compound & symmetry & system & functional & result \\
\hline
fcc Pt (110)/cubic Pd3Sn (110) interface, lattice match 3 & - & - & r2SCAN+rVV10 & work of separation 4.32 J/m²; shortest distance across 2.73 Å; contact potential 1.10 eV \\
In2Ba4O & No. 141 & - & r2SCAN & elastic constant (C11) 56.3 GPa; elastic constant (C12) 21.1 GPa; elastic constant (C13) 20.9 GPa; elastic constant (C33) 51.8 GPa; elastic constant (C44) 15.9 GPa; elastic constant (C66) 24.0 GPa \\
BiB3F12 & No. 176 & H at an interstitial site (H_i), at the chemical potential limit most favorable to the defect & r2SCAN with HSE06 band edges & formation energy with Fermi level in mid gap 0.30 eV \\
GaHgSbTe & No. 160 & - & r2SCAN+rVV10 & states at the Fermi level 0.002 per eV per atom \\
Sn4PdP2 & No. 10 & - & r2SCAN+rVV10 & colour CIELAB (L*) 75; colour CIELAB (a*) -2; colour CIELAB (b*) 5; colour CIELAB (C*) 6 \\
NiCu & No. 51 & - & r2SCAN & volume 11 Å³ per atom \\
Ga6N4PAs & P3m1 & - & PBEsol & shear modulus (Hill average) 65.92 GPa; Young's modulus (Hill average) 168.0 GPa; elastic constant C11 214.0 GPa; elastic constant C12 72.81 GPa; elastic constant C13 71.92 GPa; elastic constant C33 259.5 GPa \\
half-Heusler SnIrMn & - & - & AM05 & spin moment of Mn 3.36 μB \\
TlLiSbBr6 & No. 149 & - & r2SCAN+rVV10 & formation energy -0.9 eV per atom \\
Ru & No. 194 & - & r2SCAN & nearest neighbours (Ru–Ru) 2.66 Å \\
PtFe & No. 12 & - & r2SCAN & states at the Fermi level per eV per atom of its element (Fe 3d) 0.78; states at the Fermi level per eV per atom of its element (Pt 5d) 0.29 \\
Ag2Sc2GeO6 & C2/m & at 300 K & r2SCAN & cubic forces at classical thermal displacements percent of harmonic 16; four phonon percent of heat carrying phonons scattering 16; tunnelling percent of conductivity 3 \\
Al15ScAg16Se8S24(1-10) & No. 1 & - & r2SCAN & surface energy 0.6 J/m² \\
AsS5F & No. 1 & - & r2SCAN+rVV10 & gap slope with pressure -117 meV/GPa; calculated gap slope with log volume 1.79 eV; calculated least direct gap slope with log volume 0.72 eV; hydrostatic bulk modulus 15.3 GPa \\
α-AlCuCl4 & - & Cl vacancy defect (Vac_Cl) & r2SCAN with HSE06 band edges & transition level above valence band (+1/0) 1.98 eV; transition level below conduction band (+1/0) 2.52 eV; transition level above valence band (0/-1) 2.02 eV; transition level below conduction band (0/-1) 2.47 eV \\
Au5SrBa5 & No. 12 & - & r2SCAN & mean Bader charge (Ba) 1.11 e; mean Bader charge (Sr) 1.39 e; mean Bader charge (Au) -1.39 e \\
CuAg2(001) & No. 69 & film thickness 16.4 Å & HSE06 & density of states within about 0.2 eV of the Fermi level 0.229 states/eV per atom \\
PtH2Br4 & No. 2 & - & r2SCAN+rVV10 & volume 23 Å³ per atom \\
CrZnP2O7 & No. 2 & temp. 300 K & r2SCAN+U & cubic forces at classical thermal displacements percent of harmonic 13; four phonon percent of heat carrying phonons scattering 18; tunnelling percent of conductivity 19 \\
Sn3ZnZr5 & No. 193 & neutral Zn vacancy defect (Vac_Zn), zinc-rich environment & r2SCAN & unrelaxed formation energy 1.22 eV; change of net moment 0.0 μB \\
Zn3MnSr2Ge4 & No. 115 & - & r2SCAN & quadrupole coupling size (Mn) 8.76 MHz; highest NQR line (Mn) 2.63 MHz \\
HfZrLi2 & P4mm & - & MACE-MPA-0 (machine-learned potential) & elastic constant C44 22.24 GPa; Poisson's ratio (Hill average) 0.250; longitudinal speed of sound in a polycrystal 3.296 km/s; transverse speed of sound in a polycrystal 1.903 km/s; elastic Debye temperature 226.8 K \\
Zn11IrMg17 & No. 8 & - & r2SCAN & states at Fermi level with spin-orbit coupling 0.28 per eV per atom; cohesive energy with spin-orbit coupling 1.90 eV/atom \\
ZnCuLaGe2 & No. 119 & - & r2SCAN+SOC & density of states within about 0.2 eV of the Fermi level 0.358 states/eV per atom \\
HfSiO4 & I41/amd & B on Si's site next to a vacancy of O & HSE06 & transition level above valence band (+2/+1) 0.14 eV; transition level below conduction band (+2/+1) 7.10 eV; transition level above valence band (+1/0) 4.88 eV; transition level below conduction band (+1/0) 2.36 eV; transition level above valence band (0/-1) 5.61 eV; transition level below conduction band (0/-1) 1.63 eV \\
Cr2CoSe4(110) & No. 12 & Se termination above Cr, from the bulk band edges & HSE06 & surface electron affinity 4.5 eV \\
TiZrGe2O8 & No. 82 & (001)-plane biaxial strain: +2.4%, cell clamped out of plane & DD-r2SCANH & calculated smallest direct gap 4.566 eV \\
Bi2FeO6 & P21/m & - & HSE06 & calculated band gap 2.1 eV \\
D019 Rh3Mo & - & temp. 300 K & r2SCAN & frequency below which heat is carried (50%) 144 cm-1; frequency below which heat is carried (90%) 195 cm-1 \\
PtRhYCa & No. 99 & - & r2SCAN & resistivity times mean free path along worst axis 46.5 ×10⁻¹⁶ Ω m² \\
C10H7N3 & No. 2 & - & r2SCAN+rVV10 & electron density of states mass 13 m_e; effective density of conduction states at 300 K 1.1e+21 per cm³; distance to the next conduction band 0.00 eV; hole mass 2.3 m_e; hole density of states mass 5.1 m_e; effective density of valence states at 300 K 2.9e+20 per cm³ \\
CrSc3S6 & No. 148 & - & r2SCAN & site moments (Cr) 2.72 μB \\